With r²SCAN+rVV10 shifted to the HSE06 gap, we obtain for Ag2 Al1 Ga1 Se4 (I-4) a refractive index at 589 nm (across c) of 2.86 and a refractive index at 589 nm (along c) of 2.79. Calculations on Al3 Ge2 Mg3 Pt1 (P-62m) with r2SCAN meta-GGA yield a quadrupole coupling size (Al) of 4.82 MHz and a highest NQR line (Al) of 1.33 MHz. Calculations on As2 Ca1 In2 (R-3m) (300 K) with r²SCAN+rVV10 yield a lattice thermal conductivity within one 100 nm grain (a) of 3.7 W/(m K), a lattice thermal conductivity within one 100 nm grain (b) of 3.7 W/(m K) and a lattice thermal conductivity within one 100 nm grain (c) of 3.1 W/(m K). Calculations on Ag1 In1 Mg2 (I4/mmm) with r2SCAN meta-GGA yield a calculated band gap of 0.00 eV. With r2SCAN meta-GGA, we obtain for Nb1 Ni6 Zr1 (P-6m2) a states at the Fermi level per eV per atom of its element (Zr 4d) of 0.32, a states at the Fermi level per eV per atom of its element (Nb 4d) of 0.96 and a states at the Fermi level per eV per atom of its element (Ni 3d) of 0.41. Calculations on Ag1 Ba1 S4 V1 (P2<sub>1</sub>/m) with r²SCAN+rVV10 yield a volume of 23.6 Å³ per atom. Calculations on double perovskite La<sub>2</sub>CoTiO<sub>6</sub> with r²SCAN+U shifted to the HSE06 gap yield an onset of direct absorption at 1 per μm of 3.96 eV, a calculated onset above band gap of 0.13 eV, an onset of direct absorption at 10 per μm of 4.25 eV, a direct absorption at 589 nm of 0.00 per μm and an efficiency of an ideal solar cell 0.5 μm thick by direct absorption of 0.0 %. Calculations on C<sub>i</sub> in B2 C2 Mg1 (Cmce) with r²SCAN with HSE06 band edges (remark: further charges may be stable) yield a unpaired electrons (charge 0) of 0.00, a unpaired electrons (charge -1) of 1 and a unpaired electrons (charge -2) of 0.00. Calculations on B3 La1 Ni1 O7 (Cmme) with r²SCAN+U yield a bulk modulus of 208 GPa. Calculations on amorphous Ga63Zn32Sn5 oxide with r²SCAN+rVV10 (remark: a learned potential made the glass; this method failed its lab check; its conductivities tend to be low) yield a Allen-Feldman thermal conductivity at 300 K of 0.806 W/(m K) and a thermal diffusivity at 300 K of 0.314 mm²/s. With r2SCAN meta-GGA, we obtain for Ag1 In3 La2 Pd2 Y1 (Amm2) (remark: metallic, and in good metals electrons carry most of the heat) a bulk over shear modulus of 2.96, a longitudinal sound speed of 3.79 km/s, a transverse sound speed of 1.83 km/s, a mean sound speed of 2.06 km/s, a Debye temperature of 212 K and a minimum lattice thermal conductivity of 0.50 W/(m K). Calculations on Na2SnBrI3 (I4mm) (at 1.5 GPa) with N12 yield a volume of 39.1 Å³ per atom. Calculations on amorphous 69.1ZnO–17.6In<sub>2</sub>O<sub>3</sub>–9.7MgO–3.6Ga<sub>2</sub>O<sub>3</sub> (mol%) with r²SCAN with HSE06's shift (remark: a learned potential made the glass) yield a refractive index at 633 nm of 2.092. Calculations on G-phase MnAl<sub>12</sub> with PBEsol+DMFT yield a largest lasting moment of a d shell in the paramagnet of 0.209 μB, a largest instantaneous moment of a d shell of 1.947 μB and a mass enhancement of the quasiparticles of 1.086. Calculations on gamma-sodium hexafluorozirconate(IV) with r2SCAN meta-GGA yield a bulk modulus of 46 GPa. Calculations on Ge1 S3 Te3 Y8 (R-3m) with r²SCAN+rVV10 yield a field gradient Vzz (Ge) of 0.57 ×10²¹ V/m², a field gradient's asymmetry (Ge) of 0.00, a quadrupole coupling size (Ge) of 2.70 MHz, a highest NQR line (Ge) of 0.451 MHz, a field gradient Vzz (Te) of -6.75 ×10²¹ V/m² and a field gradient's asymmetry (Te) of 0.61. Calculations on K2AlBr5 (I4mm) with r²SCAN+rVV10 yield a hole mass (in the ab plane) of 2.2 m_e and a hole mass (along c) of 5.2 m_e. Calculations on Co3 Cu1 Nb1 Ta1 (R3m) with r²SCAN+SOC yield a calculated band gap of 0.00 eV. Calculations on delafossite PdCoO<sub>2</sub> (R-3m) (+2.4% (0001) biaxial strain) with r²SCAN+SOC yield a volume of 10.6 Å³ per atom. Calculations on Cs2 O12 Te3 Tm1 (R-3m) with r2SCAN meta-GGA (remark: 4f levels left out) yield a states at Fermi level with spin-orbit coupling of 0.35 per eV per atom. With HSE12s, we obtain for B2 Co2 Sc1 (Fddd) a density of states within about 0.2 eV of the Fermi level of 0.321 states/eV per atom. With r2SCAN meta-GGA, we obtain for a (001) slab of monoclinic aluminum orthoniobate (top layer O, then AlO, from the bulk band edges) a surface electron affinity of 3.67 eV. With r2SCAN meta-GGA, we obtain for Au1 Cu4 Pd5 (P4/mmm) a reflectance (450 nm) of 56 %, a reflectance (550 nm) of 60 %, a reflectance (633 nm) of 62 % and a reflectance (650 nm) of 63 %. With PET-MAD-S 1.6 (machine-learned potential), we obtain for Bi1 Pd3 (Pmmn) a lowest optical phonon at the zone centre (negative if imaginary) of 58.92 cm⁻¹. With r2SCAN meta-GGA, we obtain for Ir1 Pd2 Zn4 (I4/mmm) a quadrupole coupling size (Zn) of 24.6 MHz and a highest NQR line (Zn) of 6.68 MHz. Calculations on Cd1 Te4 Zn3 (P-43m) with r²SCAN and r²SCAN+rVV10 yield a highest polar longitudinal frequency of 198 cm-1. Calculations on Ba1 Pb4 S5 (Immm) with r²SCAN+rVV10 yield a hole mass (along b) of 0.21 m_e, a hole mass (along a) of 0.39 m_e and a hole mass (along c) of 0.48 m_e. With HSE06 hybrid DFT, we obtain for Cd2 Ge1 Se4 (I-42m) a calculated band gap of 2.32 eV. With r2SCAN meta-GGA, we obtain for SrAgZn2Al (Imm2) a resistivity times mean free path along worst axis of 16.6 ×10⁻¹⁶ Ω m². Calculations on S<sub>Tl</sub> in Nd1 S2 Tl1 (R-3m) with HSE06 hybrid DFT (remark: 4f levels left out) yield a transition level above valence band (0/-1) of 0.00 eV and a transition level below conduction band (0/-1) of 2.16 eV. Calculations on Y2ZnRhO6 (P21/c) with r2SCAN meta-GGA yield a rms displacement along one axis at 0 K (Y) of 0.037 Å, a rms displacement along one axis at 0 K (Zn) of 0.040 Å, a rms displacement along one axis at 0 K (Rh) of 0.030 Å and a rms displacement along one axis at 0 K (O) of 0.056 Å. Calculations on PtSi4 (Ccce) (at 7.5 GPa) with r2SCAN meta-GGA yield a lattice constant a of 5.438 Å, a lattice constant b of 9.804 Å, a lattice constant c of 5.474 Å, a density of 6.997 g/cm³, a mean distance to the nearest neighbour of 2.401 Å and a shortest distance from Pt to its first shell of neighbours of 2.459 Å.